r2SCAN meta-GGA run on In4Hf9N6 (indium hafnium nitride) in P-6m2 finished: modulus of rigidity (G) = 103 GPa, Young modulus = 256 GPa
r2SCAN meta-GGA run on Ta2NbRu intermetallic in P4/mmm finished: modulus of rigidity (G) = 98.0 GPa, Young modulus = 258 GPa, Poisson ratio = 0.32, density = 13.9 g cm⁻³, modulus of hydrostatic compression = 232 GPa, A^U = 0.37
r2SCAN meta-GGA run on Ca3Au2Bi2 intermetallic in Cmmm finished: modulus of rigidity (G) = 18 GPa, Young modulus = 49 GPa
r2SCAN meta-GGA run on MoNiPdPt intermetallic in P4mm finished: modulus of rigidity (G) = 92.7 GPa, Young modulus = 246 GPa, Poisson ratio = 0.33, density = 13.5 g cm⁻³, modulus of hydrostatic compression = 236 GPa, A^U = 0.64
r2SCAN meta-GGA run on ferruccite (NaBF4) finished: modulus of rigidity (G) = 14.3 GPa, Young modulus = 36.9 GPa, Poisson ratio = 0.29, density = 2.62 g cm⁻³, modulus of hydrostatic compression = 29.1 GPa, A^U = 3.2; vs measured: density = 2.47 g/cm³ (orthorhombic)
r2SCAN+rVV10 run on TbBr (terbium bromide) in R-3m finished: modulus of rigidity (G) = 16.9 GPa, Young modulus = 42.4 GPa, Poisson ratio = 0.26, density = 6.56 g cm⁻³, modulus of hydrostatic compression = 27.1 GPa, A^U = 2.0
r2SCAN meta-GGA run on GaGePN4 in R3 finished: modulus of rigidity (G) = 97 GPa, Young modulus = 254 GPa
r2SCAN meta-GGA run on BaY2Se4 (barium yttrium selenide) in Pnma finished: modulus of rigidity (G) = 29 GPa, Young modulus = 74 GPa
r2SCAN+U run on Cs3VF8 in P63mc finished: modulus of rigidity (G) = 6 GPa, Young modulus = 17 GPa
r2SCAN meta-GGA run on Ba2Pd4InGe (barium palladium indium germanide) in P-3m1 finished: modulus of rigidity (G) = 20.9 GPa, Young modulus = 56.1 GPa, Poisson ratio = 0.34, density = 7.42 g cm⁻³, modulus of hydrostatic compression = 57.0 GPa, A^U = 1.2
r2SCAN meta-GGA run on Sr3Ga8 in Immm finished: modulus of rigidity (G) = 36.7 GPa, Young modulus = 88.8 GPa, Poisson ratio = 0.21, density = 5.31 g cm⁻³, modulus of hydrostatic compression = 49.6 GPa, A^U = 0.36
r2SCAN meta-GGA run on ZnRhF6 (zinc rhodium fluoride) in R-3 finished: modulus of rigidity (G) = 25.9 GPa, Young modulus = 63.5 GPa, Poisson ratio = 0.23, density = 4.79 g cm⁻³, modulus of hydrostatic compression = 35.0 GPa, A^U = 2.2
r2SCAN meta-GGA run on Sc4AsTeSe2 in P2/m finished: modulus of rigidity (G) = 48.3 GPa, Young modulus = 121 GPa, Poisson ratio = 0.25, density = 5.17 g cm⁻³, modulus of hydrostatic compression = 80.8 GPa, A^U = 0.76
r2SCAN meta-GGA run on Mg2Pd2Si (magnesium palladium silicide) in C2/c finished: modulus of rigidity (G) = 29.0 GPa, Young modulus = 78.5 GPa, Poisson ratio = 0.35, density = 5.74 g cm⁻³, modulus of hydrostatic compression = 86.5 GPa, A^U = 1.9
r2SCAN+rVV10 run on LiSrAs (lithium strontium arsenide) in P63/mmc finished: modulus of rigidity (G) = 38 GPa, Young modulus = 88 GPa
r2SCAN meta-GGA run on Sc9In2Al intermetallic in P4/mmm finished: modulus of rigidity (G) = 43.9 GPa, Young modulus = 108 GPa, Poisson ratio = 0.23, density = 4.02 g cm⁻³, modulus of hydrostatic compression = 66.0 GPa, A^U = 0.19
r2SCAN meta-GGA run on NdAg2Si2 in I4/mmm finished: modulus of rigidity (G) = 61.4 GPa, Young modulus = 154 GPa, Poisson ratio = 0.25, density = 7.23 g cm⁻³, modulus of hydrostatic compression = 102 GPa, A^U = 0.18
r2SCAN meta-GGA run on Ba2Pd4InSn intermetallic in P-3m1 finished: modulus of rigidity (G) = 23.5 GPa, Young modulus = 61.7 GPa, Poisson ratio = 0.32, density = 7.45 g cm⁻³, modulus of hydrostatic compression = 53.3 GPa, A^U = 1.4
r2SCAN meta-GGA run on Ag6Au2Sb (silver gold antimonide) in Immm finished: modulus of rigidity (G) = 22.2 GPa, Young modulus = 62.0 GPa, Poisson ratio = 0.40, density = 11.7 g cm⁻³, modulus of hydrostatic compression = 101 GPa, A^U = 1.1
r2SCAN+U run on VSiF6 in R-3 finished: modulus of rigidity (G) = 35.8 GPa, Young modulus = 79.4 GPa, Poisson ratio = 0.11, density = 3.48 g cm⁻³, modulus of hydrostatic compression = 29.9 GPa, A^U = 4.8
r2SCAN+rVV10 run on Y4PTe3 in Cmmm finished: modulus of rigidity (G) = 41.1 GPa, Young modulus = 103 GPa, Poisson ratio = 0.26, density = 5.81 g cm⁻³, modulus of hydrostatic compression = 70.3 GPa, A^U = 1.1
r2SCAN meta-GGA run on Ti4CuZn intermetallic in P4/mmm finished: modulus of rigidity (G) = 59.1 GPa, Young modulus = 154 GPa, Poisson ratio = 0.30, density = 5.67 g cm⁻³, modulus of hydrostatic compression = 128 GPa, A^U = 2.9
r2SCAN meta-GGA run on CaSc4Ge3O13 in P63 finished: modulus of rigidity (G) = 51 GPa, Young modulus = 132 GPa
r2SCAN meta-GGA run on Ca7Tl3N2 (calcium thallium nitride) in Cmmm finished: modulus of rigidity (G) = 32.8 GPa, Young modulus = 79.9 GPa, Poisson ratio = 0.22, density = 5.21 g cm⁻³, modulus of hydrostatic compression = 46.8 GPa, A^U = 0.45